Calculated properties

With hybrid DFT (HSE06), we obtain for CaHfO3 (Imma) a calculated band gap of 5.66 eV. With hybrid DFT (HSE06), we obtain for Li2Ni3O6 (P-1) a sizes of the largest moments within atomic spheres (Ni) of 0.89 μB and a sizes of the largest moments within atomic spheres (O) of 0.14 μB. Calculations on TaCoRh (P63/mmc) with DFT (r2SCAN) yield a quadrupole coupling size (Co) of 67.2 MHz, a highest NQR line (Co) of 14.4 MHz, a field gradient Vzz (Rh) of -4.16 ×10²¹ V/m² and a field gradient's asymmetry (Rh) of 0.00. Calculations on YScIn2N4 (Pmm2) with DFT (r2SCAN) yield a lattice constant a of 3.332 Å, a lattice constant b of 4.723 Å, a lattice constant c of 6.548 Å, a density of 6.760 g/cm³, a mean distance to the nearest neighbour of 2.309 Å and a shortest distance from N to its first shell of neighbours of 2.283 Å. With DFT (r2SCAN), we obtain for Y3Sc3AsS5 (Cm) a lattice constant a of 6.639 Å, a lattice constant b of 11.53 Å, a lattice constant c of 6.644 Å, a density of 4.407 g/cm³, a mean distance to the nearest neighbour of 2.662 Å and a β of the conventional cell of 109.3 °. With DFT (PBEsol), we obtain for Mg2STe (P3m1) (+1.5% biaxial strain in the (0001) plane) a lowest optical phonon at the zone centre (negative if imaginary) of 62.56 cm⁻¹. With DFT (r2SCAN), we obtain for Ti4Nb4Pt (Fmmm) a states at the Fermi level per eV per atom of its element (Ti 3d) of 1.11, a states at the Fermi level per eV per atom of its element (Nb 4d) of 0.77 and a states at the Fermi level per eV per atom of its element (Pt 5d) of 0.22. With r2SCAN+rVV10, we obtain for a self-trapped electron in C2H10As2N2O4 (C2/c) a trapping energy of 0.91 eV, a level below conduction band of 2.86 eV and a distortion energy of 1.95 eV. Calculations on Ag2CuIn4 (C2/m) (at 2 GPa) with DFT (r2SCAN) yield a density of states within about 0.2 eV of the Fermi level of 0.347 states/eV per atom. Calculations on Al2SSe2 (I41md) with MACE-MPA-0+D3(BJ) (machine-learned potential) yield a volume of 26.2 Å³/atom. With DFT (r2SCAN), we obtain for Fr2ZnTe2 (Ibam) (remark: without LO-TO splitting) a highest zone-center phonon frequency of 176 cm-1. With r2SCAN with HSE06 band edges, we obtain for a tellurium-on-silver antisite in Ag6W3O8(TeO3)4 (C2/c) (Wyckoff site 8f, x = 0.11, y = 0.15, z = 0.7, chemical potentials fixed by the decomposition phases) a formation energy with Fermi level at valence band top (charge +5) of -1.83 eV, a formation energy with Fermi level at valence band top (charge +3) of -2.48 eV, a formation energy with Fermi level at valence band top (charge +2) of -0.60 eV, a formation energy with Fermi level at valence band top (charge +1) of 0.80 eV, a formation energy with Fermi level at valence band top (charge 0) of 2.97 eV and a formation energy with Fermi level at valence band top (charge -1) of 4.89 eV. With r2SCAN+rVV10, we obtain for LiTlBr4 (I-4) a field gradient Vzz (Li) of -0.006 ×10²¹ V/m², a field gradient's asymmetry (Li) of 0.00, a quadrupole coupling size (Li) of 0.0063 MHz, a highest NQR line (Li) of 0.0031 MHz, a field gradient Vzz (Tl) of -0.88 ×10²¹ V/m² and a field gradient's asymmetry (Tl) of 0.00. With r2SCAN with HSE06 band edges, we obtain for a hydrogen vacancy in LiCa2C3H (P4/mbm) a transition level above valence band (+1/0) of 0.45 eV, a transition level below conduction band (+1/0) of 1.54 eV, a transition level above valence band (0/-1) of 1.35 eV and a transition level below conduction band (0/-1) of 0.65 eV. With DFT (r2SCAN), we obtain for RbNpWO6 (Imma) an energy above hull of 69 meV/atom, a cohesive energy of 6.03 eV/atom, a density of 6.45 g/cm³ and a formation energy with spin-orbit coupling of -2.695 eV/atom. Calculations on HfOS (P4/nmm) with B1WC yield a calculated smallest direct gap of 1.984 eV. Calculations on Tl2NiVF6 (Fm-3m) with r2SCAN+U shifted to the HSE06 gap yield a refractive index at long wavelengths of 1.82, an electronic permittivity of 3.31, a refractive index at 589 nm of 1.85, an onset of direct absorption at 1 per μm of 4.11 eV, a calculated onset above band gap of 1.55 eV and an onset of direct absorption at 10 per μm of 5.84 eV. With DFT (r2SCAN), we obtain for Zr2Cu (I4/mmm) a colour CIELAB (L*) of 81, a colour CIELAB (a*) of -3, a colour CIELAB (b*) of -5 and a colour CIELAB (C*) of 6. Calculations on AgPdInF6 (P42nm) with DFT (r2SCAN) yield an energy above hull of 41 meV/atom, a cohesive energy of 3.57 eV/atom and a density of 5.41 g/cm³. With Stillinger-Weber (force field), we obtain for ordered Hg0.6Zn0.4S (R3m) a lowest optical phonon at the zone centre (negative if imaginary) of 34.22 cm⁻¹. With DFT (r2SCAN), we obtain for Sc2CuAg3 (P4mm) a mean interband ε2 from 800 to 2500 nm of 16. With PET-MAD-S 1.6 (machine-learned potential), we obtain for TaNi5 (F-43m) (uniaxial strain ε = +2.4% along [111]) (remark: without LO-TO splitting) a highest zone-center phonon frequency of 450 cm-1. Calculations on terbium at the zinc position in Zn2GeSiP4 (I-4) (Wyckoff position 2c at (0, 0.5, 0.25)) with r2SCAN with HSE06 band edges yield a unpaired electrons outside 4f shells (charge +1) of 0.00 and a unpaired electrons outside 4f shells (charge 0) of 1. With DFT (r2SCAN), we obtain for Y3Ir3Si2 (Pnma) an electrons per atom (filled shells, Y 4d) of 2.0, a band centre from the Fermi level (filled shells, Y 4d) of -2.59 eV, an electrons per atom (filled shells, Ir 5d) of 8.1, a band centre from the Fermi level (filled shells, Ir 5d) of -2.87 eV, an electrons per atom (filled shells, Si 3p) of 2.9 and a band centre from the Fermi level (filled shells, Si 3p) of -3.87 eV. With r2SCAN+U shifted to the HSE06 gap, we obtain for Ba2MnB6O12 (R-3) a refractive index at long wavelengths of 1.69, an electronic permittivity of 2.85, a refractive index at 589 nm of 1.70, a birefringence at long wavelengths of 0.086, a birefringence at 589 nm of 0.089 and a Abbe number of 64. When GaSe (phase not stated) is measured, the static permittivity is 10.6 (in the basal plane). With r2SCAN and r2SCAN+rVV10, we obtain for 4H-GaSe a static dielectric constant of 8.9. With the study of adsorption in HSE06+D4 (starting from r2SCAN's structures), we obtain for orthorhombic Zr3N4(100) surface (remark: at this coverage) an adsorption energy of H by HSE06+D4 of -0.84 eV. With DFT (r2SCAN), we obtain for Mg6PtBi2 (P-62m) a mean Bader basin volume (Mg) of 7.8 Å³, a mean Bader basin volume (Pt) of 54.0 Å³ and a mean Bader basin volume (Bi) of 53.0 Å³. Calculations on MgAgAu6 (P-6m2) with DFT (r2SCAN) yield a colour CIELAB (L*) of 90, a colour CIELAB (a*) of 1, a colour CIELAB (b*) of 17 and a colour CIELAB (C*) of 17. Calculations on La2PdCu4Ga3 (P-4m2) with DFT (r2SCAN) yield a reflectance (450 nm) of 51 %, a reflectance (550 nm) of 56 %, a reflectance (633 nm) of 63 % and a reflectance (650 nm) of 62 %. Calculations on a neutral zinc-on-gold antisite (14-fold site) in Mg3Sc2Au2Zn (P-4m2) (32-atom cell, chemical potentials of the pure elements) with vdW-DF2 (remark: doubtful: it includes the strain energy of another functional's geometry) yield a formation energy of 0.99 eV. Calculations on CuNbTe2 (P21/m) with DFT (r2SCAN) yield a plasma frequency of 2.01 eV, a rms Fermi velocity of 3.21 ×10⁵ m/s, a resistivity times mean free path of 41.4 ×10⁻¹⁶ Ω m², a lowest plasma frequency of 1.40 eV, a highest plasma frequency of 2.45 eV and a resistivity times mean free path along best axis of 28.3 ×10⁻¹⁶ Ω m².